r2SCAN+rVV10 predicts that TlCu2SnCl8 (P-1) has an energy above the ground-state hull of 35 meV atom⁻¹, an energy of cohesion of 3.06 eV per atom, a D_calc of 3.98 g/cm³ and a formation energy per atom including spin-orbit coupling of -0.999 eV per atom.
r2SCAN gives monoclinic SnNiBa (P21/c) a ρλ product along the least favorable axis of 76.1 ×10⁻¹⁶ Ω m².
r2SCAN+rVV10 gives monoclinic SmNdTl2Se4 (P2/m) a hole effective mass m_h* normal to the (001) plane of 0.18 m₀, a m_h* along a of 0.39 m₀ and a m_h* (∥ b) of 0.39 m₀.
r2SCAN+rVV10 with HSE06 band edges predicts that a Fm-3m TaC(100) contact to R-3m B6P(10-11) (remark: this method failed a lab check: a barrier's change between two metals on one substrate) has an electron injection barrier of 1.49 eV and a hole injection barrier of 1.71 eV.
r2SCAN+rVV10 shifted to the HSE06 gap gives monoclinic C4H18CaCl2O8 (C2/c) an E_onset (direct absorption, α = 1/μm) of 7.25 eV, a calculated energy difference ΔE (absorption onset minus band gap) of 0.33 eV, an E_onset (direct absorption, α = 10/μm) of 7.78 eV, a direct absorption coefficient at 589 nm of 0.00 per μm and a theoretical maximum power conversion efficiency of a 0.5 μm thick solar cell from direct absorption of 0.0 %.
r2SCAN gives orthorhombic Ir5V (Cmmm) a density of states N(E) averaged over approximately E_F ± 0.2 eV of 0.602 states/eV per atom.
r2SCAN+U predicts that trigonal NiAg2Rb3F9 (P-3m1) has a nearest-neighbour Ni–F distance of 1.99 Å, a nearest-neighbour Ag–F distance of 2.18 Å and a nearest-neighbour Rb–F distance of 3.00 Å.
r2SCAN predicts that monoclinic Pt8Pd2Cr (C2/m) has an elastic stiffness constant C44 of 94.5 GPa, an elastic stiffness constant C55 of 63.9 GPa, an elastic stiffness constant C66 of 92.1 GPa, an elastic stiffness constant C15 of -6.5 GPa, an elastic stiffness constant C25 of 0.3 GPa and an elastic stiffness constant C35 of 9.9 GPa.
HLE16 predicts that orthorhombic Cs2AsNO6 (Pmm2) has a mean electronic dielectric constant ε_∞ of 2.198 and a polarization-averaged long-wavelength refractive index of 1.482.
r2SCAN predicts that monoclinic PdSr3Si2 (P21/c) has a r2SCAN E_g w/o SOC of 0.08 eV.
r2SCAN predicts that hexagonal GaAuNp (P63/mmc) has a 4s orbital population per Ga atom (occupied states) of 1.2, a DOS-weighted average of E − E_F over occupied Ga 4s states of -6.53 eV, a 4p orbital population per Ga atom (occupied states) of 2.3 and a DOS-weighted average of E − E_F over occupied Ga 4p states of -2.48 eV.
r2SCAN+rVV10 gives trigonal VMo3S2Se6 (P3m1) a density of states N(E) averaged over approximately E_F ± 0.4 eV of 0.499 states/eV per atom, an electron spin polarization in an energy window around E_F of 16.73 % and a maximum site-projected spin moment of 1.149 Bohr magnetons.
r2SCAN gives orthorhombic Zn3Rh4Mn (Pmmm) an imaginary part of the dielectric constant due to interband transitions at 3 eV of 14 and an imaginary part of the dielectric constant due to interband transitions at 5 eV of 6.4.
HSE06+D3 gives trigonal CdSr2Cl6 (P-31m) (at 1.5 GPa) a calculated VBM–CBM gap of 5.3 eV.
r2SCAN+rVV10 predicts that orthorhombic AgLa2KS4 (Cmcm) has a m_h* along a of 0.45 m₀, a hole effective mass along the c axis of 2.1 m₀ and a m_h* (∥ b) of 18 m₀.
r2SCAN gives cubic Cu4AgTa (F-43m) a density of states N(E) averaged over approximately E_F ± 0.2 eV of 0.248 states/eV per atom, a polycrystalline shear modulus in the Voigt-Reuss-Hill approximation of 85.41 GPa, an aggregate Young's modulus Y (VRH) of 221.3 GPa, a stiffness matrix element C11 of 276.8 GPa, a stiffness matrix element C12 of 132.5 GPa and a stiffness matrix element C44 of 95.59 GPa.
HSE06 gives the neutral Si vacancy in tetragonal AlTa4Si (P4/mcc) (24-atom cell, from the pure elements) (remark: doubtful: it includes the strain energy of another functional's geometry) a formation enthalpy of 3.7 eV.
r2SCAN gives HfCo2Cu (P4/mmm) a 5d orbital population per Hf atom (occupied states) of 3.3, a DOS-weighted average of E − E_F over occupied Hf 5d states of -3.18 eV, a 3d orbital population per Co atom (occupied states) of 7.9, a DOS-weighted average of E − E_F over occupied Co 3d states of -1.94 eV, a 3d orbital population per Cu atom (occupied states) of 9.6 and a DOS-weighted average of E − E_F over occupied Cu 3d states of -3.79 eV.
r2SCAN gives tetragonal AlMnNi2 (I4/mmm) a Drude plasma energy ħΩ_p of 6.80 eV, a Fermi velocity v_F (rms) of 7.17 ×10⁵ m/s, a λ × ρ_0 of 8.63 ×10⁻¹⁶ Ω m², a minimum plasma frequency of 6.28 eV, a maximum Drude plasma frequency of 7.72 eV and a ρ × λ (best axis) of 5.84 ×10⁻¹⁶ Ω m².
r2SCAN gives the (001) facet of orthorhombic In3Sr7O2 (Cmmm) (top layer Sr5O2, then Sr2In3) an electron work function of 2.8 eV.
r2SCAN gives tetragonal Rh2FeW (P4/mmm) a V/N of 14 Å³/atom.
r2SCAN predicts that Sc4AuGaC2 (P-6m2) has a Re ε_r at 633 nm wavelength of 9.2 and an imaginary part of the dielectric function at 633 nm of 20.
r2SCAN + SOC gives Ni2CoGe (I4/mmm) a m_L(Co) with spins along the c direction of 0.071 Bohr magnetons and a Co orbital moment for magnetization along the a axis of 0.064 Bohr magnetons.
r2SCAN gives the (101) surface of Sc6Ga2CO (P4/mmm) (ending in ScO (out of Sc2O) over ScGa) an electron work function of 3.0 eV.